At the r²SCAN+rVV10 level, amorphous Si55B24Zn12P9 oxide (remark: a learned potential made the glass) shows a density of 2.415 g/cm³, a Young's modulus of 48.478 GPa, a mean coordination of the cations of 3.742, a mean bond length of 1.604 Å and a formation energy of -2.659 eV/atom.

At the r²SCAN+rVV10 level, Ba2Ag4Sb3As [P-4m2] shows a permittivity at 633 nm (ε1) of 8.2 and a permittivity at 633 nm (ε2) of 6.2.

At the DFT-PBEsol level, trigonal TiNbSiC [P$\bar{3}$m1, trigonal] shows a lowest optical phonon at the zone centre (negative if imaginary) of 111.7 cm⁻¹, a resistivity from phonons at 300 K (in the basal plane) of 13.26 μΩ cm, a resistivity from phonons at 300 K (along c) of 35.73 μΩ cm, an electron-phonon coupling constant λ of 0.348 and an electrons' mean free path at 300 K of 8.286 nm.

According to DFT-r2SCAN, orthorhombic BaPbAl$_{4}$O$_{8}$ [Ama2, orthorhombic] has a bulk modulus of 74 GPa.

At the DFT-r2SCAN level, tetragonal La$_{2}$Pt$_{3}$AuGe$_{4}$ [P$\bar{4}$m2, tetragonal] shows a nearest neighbours (Pt–Ge) of 2.49 Å, a nearest neighbours (Au–Ge) of 2.60 Å and a nearest neighbours (La–Ge) of 3.32 Å.

According to DFT-r2SCAN, trigonal FrCm(SO$_{4}$)$_{2}$ [P$\bar{3}$, trigonal] has an electron density of states mass of 27 m_e, an effective density of conduction states at 300 K of 3.4e+21 per cm³, a distance to the next conduction band of its spin of 0.15 eV, a hole mass of 11 m_e, a hole density of states mass of 8.9 m_e and an effective density of valence states at 300 K of 6.7e+20 per cm³.

According to DFT-r2SCAN, rhombohedral Pt$_{3}$B$_{2}$ [R$\bar{3}$c, rhombohedral] has a bulk modulus of 256 GPa.

At the DFT-HSE06 level, monoclinic Fr$_{2}$CuH$_{3}$ [C2/c, monoclinic] shows a calculated least direct gap of 2.49 eV, a calculated band gap with spin-orbit coupling of 2.18 eV and a calculated least direct gap with spin-orbit coupling of 2.46 eV.

At the r²SCAN+rVV10 level, NaTl2SnBr5 [Cmc21] shows a volume of 32.7 Å³ per atom.

According to r²SCAN+U and HSE06, monoclinic CuZnCoF$_{6}$ [C2/c, monoclinic] has a strongest infrared line of 420 cm-1, a strongest infrared line's intensity of 460 km/mol, a total infrared intensity of 2003 km/mol and a highest polar longitudinal frequency of 542 cm-1.

According to HSE06 + spin-orbit coupling, electrons in the conduction band of alpha-Ce(SO$_{4}$)$_{2}$·4H$_{2}$O (remark: The electrons are so heavy that they may hop rather than move in bands, which the calculation assumes) has a Seebeck coefficient at 900 K (doping 1e+18 per cm³) of -895 μV/K, a Seebeck coefficient at 900 K (doping 1e+19 per cm³) of -697 μV/K, a Seebeck coefficient at 900 K (doping 1e+20 per cm³) of -498 μV/K and a Seebeck coefficient at 900 K (doping 1e+21 per cm³) of -297 μV/K.

According to DFT-r2SCAN, tetragonal La$_{2}$RhPd$_{3}$Al$_{4}$ [P$\bar{4}$m2, tetragonal] has an elastic constant (C11) of 137 GPa, an elastic constant (C12) of 78.8 GPa, an elastic constant (C13) of 96.2 GPa, an elastic constant (C33) of 134 GPa, an elastic constant (C44) of 38.3 GPa and an elastic constant (C66) of 6.0 GPa.

At the DFT-r2SCAN level, orthorhombic TaWIr$_{3}$Co$_{3}$ [Amm2, orthorhombic] (10 GPa) shows a lattice constant a of 4.273 Å, a lattice constant b of 5.348 Å, a lattice constant c of 9.106 Å, a density of 17.85 g/cm³, a mean distance to the nearest neighbour of 2.572 Å and a shortest distance from W to its first shell of neighbours of 2.544 Å.

According to DFT-r2SCAN, cubic CaLa$_{3}$N$_{4}$ [Pm$\bar{3}$m, cubic] has a mean Bader basin volume (Ca) of 12.7 Å³, a mean Bader basin volume (La) of 19.7 Å³ and a mean Bader basin volume (N) of 17.4 Å³.

At the DFT-HSE06 level, Cu3Au-type Ni$_{3}$In (under uniaxial strain of +2.4% in the [001] direction, other dimensions fixed) shows a lowest optical phonon at the zone centre (negative if imaginary) of 136.9 cm⁻¹.

At the r²SCAN+rVV10 level, trigonal MnGe$_{2}$I$_{6}$ [P$\bar{3}$1m, trigonal] shows a barrier to sliding of 1.14 meV/Å² and a barrier to sliding, at the harder gap if there are two of 1.14 meV/Å².

According to DFT-HSE06, CuHgSI [Pna21] has a calculated band gap of 1.80 eV.

According to r²SCAN + spin-orbit coupling, free holes in rhombohedral CaZn$_{3}$(CO$_{3}$)$_{4}$ [R32, rhombohedral] has a highest power factor over relaxation time (300 K) of 11 ×10¹⁰ W/(m K² s), a highest power factor over relaxation time (600 K) of 21 ×10¹⁰ W/(m K² s) and a highest power factor over relaxation time (900 K) of 28 ×10¹⁰ W/(m K² s).

According to r²SCAN+rVV10 with HSE06 band edges, Pm-3m SrTiO3(110) on F-43m ZnSe(110) has a valence offset (film less substrate) of -2.52 eV and a conduction offset (film less substrate) of -1.53 eV.

At the SOGGA11 level, orthorhombic Sr$_{2}$ZnPBi [Cmc2$_{1}$, orthorhombic] (8 GPa) shows a volume of 26.2 Å³ per atom.

According to r²SCAN+rVV10, monoclinic C$_{4}$H$_{8}$Cl$_{4}$N$_{3}$O$_{2}$P$_{3}$ [Cc, monoclinic] has a hole mass (along a) of 3.3 m_e and a hole mass (along b) of 7.7 m_e.

According to r²SCAN + spin-orbit coupling, rhombohedral VMnRu$_{4}$Si$_{2}$ [R$\bar{3}$m, rhombohedral] has a spin magnetisation of 0.44 T.

According to HSE06 + spin-orbit coupling, rhombohedral ordered GeTe$_{0.5}$Se$_{0.5}$ [R3m, rhombohedral] has a undoped conductivity over relaxation time (300 K) of 0.0099 ×10¹⁸ per Ω m s, a undoped conductivity over relaxation time (600 K) of 0.47 ×10¹⁸ per Ω m s and a undoped conductivity over relaxation time (900 K) of 2.1 ×10¹⁸ per Ω m s.

According to r²SCAN+rVV10, Rb4Sm3PuS8 [R-3m] has a nearest neighbours (Pu–S) of 2.82 Å, a nearest neighbours (Sm–S) of 2.82 Å and a nearest neighbours (Rb–S) of 3.32 Å.